{"formula": "tetragonal LiBO2", "xc": "diffusion Monte Carlo on cohesion (with LDA's fixed nodes, against r2SCAN)", "correction by diffusion Monte Carlo to the cohesive energy [eV per atom]": 0.02}
{"formula": "NaMgI3", "sg": "C2/m", "xc": "diffusion Monte Carlo on cohesion (with LDA's fixed nodes, against r2SCAN)", "correction by diffusion Monte Carlo to the cohesive energy [eV per atom]": 0.09}